FeCs3O4 (space group I4/mmm) by SCAN+rVV10 (remark: another spin order may be lower) → net moment 5.00 μB/formula unit
MnMg2F6 (space group P42/mnm) by DFT (r2SCAN) (remark: the magnetic order is undecided) → net moment 5.00 μB/formula unit
Pt2Na2Ge (space group P-3m1) by optB86b-vdW → net moment 0.00 μB/formula unit
AlPtMg (space group Pnma) by DFT (r2SCAN) → net moment 0.00 μB/formula unit
SbCl2F3 (space group Cm) by DFT (r2SCAN) → net moment 0.00 μB/formula unit
PtAgKO2 (space group Cmcm) by hybrid DFT (HSE06) → net moment 0.00 μB/formula unit
Sn3CaS4 (space group Cm) by r2SCAN+rVV10 → net moment 0.00 μB/formula unit
BiCuCoAg (space group P3m1) by DFT-PBEsol (remark: another spin order may be lower) → net moment 0.98 μB/formula unit